Calculations on Na2H4TeO6 [C2/c] with r2SCAN + SOC yield a VB spin splitting of 0.00 meV, a valence-band spin-splitting strength α_v of 0.00 eV Å, a SOC-induced conduction-band spin splitting of 0.00 meV and a linear spin-splitting coefficient of the conduction band of 0.00 eV Å. Calculations on CoSi [Pnma] (-2.4% biaxial strain in the (001) plane) with r2SCAN yield a lowest ω_opt(Γ) (< 0 if imaginary) of 148.0 cm^-1. With r2SCAN with HSE06 band edges, we obtain for a substitutional oxygen impurity at the fluorine site in hexagonal Rb2ThF6 [P-62m] (site 3f at 0.22 0 0) a ZPL (e⁻ capture at q = 0) of 4.82 eV, a relaxation energy for electron capture in charge state 0 of 2.11 eV, a mean phonon energy ħω for electron capture at q = 0 of 34 meV, a S (Huang–Rhys, lower bound) for e⁻ capture at q = 0 of 61.7 and an E_em (radiative e⁻ capture, initial charge 0) of 2.71 eV. Calculations on the neutral cobalt self-interstitial in trigonal Sc3RuCoGa4 [P3] (27-atom cell) with optB88-vdW yield a N(E) within ~0.4 eV of E_F of 0.554 states/eV per atom. Calculations on monoclinic Ca2NiCoSi4O12 [C2] with r2SCAN+U yield an elastic modulus c46 of 0.7 GPa. With r2SCAN, we obtain for tetragonal FeCoP [P4/nmm] a small-sphere absorption in water over the 400–700 nm range of 11 μm²/μm³ and a small-sphere absorption in water over the 700–1350 nm range of 2.8 μm²/μm³. Calculations on rhombohedral CaCN2 [R-3m] (at 300 K) with r2SCAN yield a cubic anharmonic force as a percentage of the harmonic force at classical thermal displacements of 16, a Γ_4ph as a percentage of Γ_total for heat-carrying phonons of 39 and a tunnelling contribution as a percentage of thermal conductivity of 1. Calculations on F on C's site next to vanadium (V, which isn't a vacancy) on Si's site in 4H-SiC [P63mc] with r2SCAN yield a pairing energy (F_C^3+ + V_Si^0 → (F_C-V_Si)^3+, > 0 is attractive) of 0.73 eV, a pairing energy (F_C^+ + V_Si^+ → (F_C-V_Si)^2+, > 0 is attractive) of 1.02 eV, a pairing energy (F_C^+ + V_Si^- → (F_C-V_Si)^0, > 0 is attractive) of 1.54 eV and a pairing energy (F_C^0 + V_Si^- → (F_C-V_Si)^-, > 0 is attractive) of 1.71 eV.